Computed values

compound & space group & case & functional & result \\
\hline
PdGeO4 & C2/m & Ge on Pd's site, in equilibrium with the phases into which the crystal would decompose & r2SCAN+rVV10 with HSE06 band edges & formation energy with Fermi level at valence band top (charge +1) 0.49 eV; formation energy with Fermi level at valence band top (charge 0) 0.54 eV \\
La6BiO12 & R-3 & (21-34) surface, ending in 2 O over LaO & r²SCAN & outer atoms move out from slab middle (O) -0.11 Å \\
Ba3Mg & Cmcm, no. 63 & - & r²SCAN & states at the Fermi level 0.84 per eV per atom \\
Cs2NiCl5 & I4mm, no. 107 & - & PET-OMat-S (machine-learned potential) & shear modulus (Hill average) 4.73 GPa; Young's modulus (Hill average) 12.18 GPa; elastic constant C11 14.38 GPa; elastic constant C12 5.88 GPa; elastic constant C13 7.64 GPa; elastic constant C33 15.33 GPa \\